{"compound": "CuAlSnS4", "space_group": "I-4", "system": "interstitial H", "method": "r2SCAN, against HSE06's band edges", "donor transition level below the conduction band minimum [eV]": 0.79, "trap depth of the deepest defect level, relative to the nearest band edge [eV]": 0.79, "E_f(H_i⁺, EF = E_VBM) [eV]": 0.14}
{"compound": "Pb3TiO5", "space_group": "P21", "system": "Sc on the Ti site", "method": "r2SCAN, against HSE06's band edges", "donor transition level below the conduction band minimum [eV]": 3.22, "acceptor level above the VBM [eV]": 0.47, "trap depth of the deepest defect level, relative to the nearest band edge [eV]": 0.47, "peak emission energy Eem of the defect [eV]": 2.25, "classical capture barrier [eV]": 1.50}
{"compound": "LiNbO3-type zinc metatitanate", "system": "Rh on the Ti site", "method": "r2SCAN, against HSE06's band edges", "donor transition level below the conduction band minimum [eV]": 3.10, "acceptor level above the VBM [eV]": 1.94, "trap depth of the deepest defect level, relative to the nearest band edge [eV]": 1.94}
{"compound": "LuBiO4", "space_group": "P4/nbm", "system": "Zn interstitial defect", "method": "a hydrogen-like model (on r2SCAN's band mass)", "remark": "a hydrogen-like estimate", "donor transition level below the conduction band minimum [eV]": 0.00, "trap depth of the deepest defect level, relative to the nearest band edge [eV]": 0.01}
{"compound": "Ba3Al3TaSi2O14", "space_group": "P321", "system": "H interstitial defect", "method": "r2SCAN, against HSE06's band edges", "donor transition level below the conduction band minimum [eV]": 1.99, "acceptor level above the VBM [eV]": 4.15, "trap depth of the deepest defect level, relative to the nearest band edge [eV]": 1.99, "ΔE_form(H_i, q = +1, EF = E_VBM) for a H2 gas reservoir [eV]": -2.06}
{"compound": "chalcopyrite magnesium silicon arsenide", "system": "Si antisite on the Mg site", "method": "r2SCAN, against HSE06's band edges", "donor transition level below the conduction band minimum [eV]": 0.46, "trap depth of the deepest defect level, relative to the nearest band edge [eV]": 0.71}
{"compound": "YSc2N3", "space_group": "P-3m1", "system": "interstitial C", "method": "a hydrogen-like model (on r2SCAN's band mass)", "remark": "a hydrogen-like estimate", "donor transition level below the conduction band minimum [eV]": 0.00}
{"compound": "CuHgBe2GaTe5", "space_group": "C2221", "system": "H interstitial defect", "method": "r2SCAN+rVV10, against HSE06's band edges", "donor transition level below the conduction band minimum [eV]": 1.24, "acceptor level above the VBM [eV]": 0.40, "trap depth of the deepest defect level, relative to the nearest band edge [eV]": 0.40, "E_f(H_i⁺, EF = E_VBM) [eV]": 1.42}
{"compound": "ScGaTe3", "space_group": "Pnma", "system": "interstitial H", "method": "r2SCAN, against HSE06's band edges", "donor transition level below the conduction band minimum [eV]": 0.80, "acceptor level above the VBM [eV]": 0.52, "trap depth of the deepest defect level, relative to the nearest band edge [eV]": 0.52, "E_f(H_i⁺, EF = E_VBM) [eV]": 1.38}
{"compound": "β-Zn2V2O7", "space_group": "C2/m", "system": "Ga on V's site", "method": "r2SCAN, against HSE06's band edges", "donor transition level below the conduction band minimum [eV]": 2.49, "acceptor level above the VBM [eV]": 1.09, "trap depth of the deepest defect level, relative to the nearest band edge [eV]": 1.23}
{"compound": "CsCuPd3Se4", "space_group": "P3m1", "system": "H interstitial defect", "method": "r2SCAN+rVV10, against HSE06's band edges", "donor transition level below the conduction band minimum [eV]": 0.67, "acceptor level above the VBM [eV]": 0.77, "trap depth of the deepest defect level, relative to the nearest band edge [eV]": 0.67, "E_f(H_i⁺, EF = E_VBM) [eV]": 0.81}
{"compound": "NiW4Mo3S14", "space_group": "R3", "system": "H interstitial defect", "method": "r2SCAN+rVV10, against HSE06's band edges", "donor transition level below the conduction band minimum [eV]": 0.68, "trap depth of the deepest defect level, relative to the nearest band edge [eV]": 0.50, "E_f(H_i⁺, EF = E_VBM) [eV]": 1.46}
{"compound": "GeSiS4", "space_group": "I-4", "system": "Rh on the Ge site", "method": "r2SCAN, against HSE06's band edges", "donor transition level below the conduction band minimum [eV]": 2.50, "acceptor level above the VBM [eV]": 1.90, "trap depth of the deepest defect level, relative to the nearest band edge [eV]": 1.67}
{"compound": "Mg2HgTe3", "space_group": "Cc", "system": "Li interstitial defect", "method": "r2SCAN+rVV10, against HSE06's band edges", "donor transition level below the conduction band minimum [eV]": 0.48, "acceptor level above the VBM [eV]": 1.60, "trap depth of the deepest defect level, relative to the nearest band edge [eV]": 0.48}
{"compound": "Ga2TeSe", "space_group": "R3m", "system": "H interstitial defect", "method": "r2SCAN+rVV10, against HSE06's band edges", "donor transition level below the conduction band minimum [eV]": 0.83, "acceptor level above the VBM [eV]": 0.39, "trap depth of the deepest defect level, relative to the nearest band edge [eV]": 0.39, "E_f(H_i⁺, EF = E_VBM) [eV]": 1.30}
{"compound": "PbSb2O6-type CaSb2O6", "space_group": "P-31m", "system": "interstitial Ag", "method": "r2SCAN, against HSE06's band edges", "donor transition level below the conduction band minimum [eV]": 0.65, "trap depth of the deepest defect level, relative to the nearest band edge [eV]": 1.47}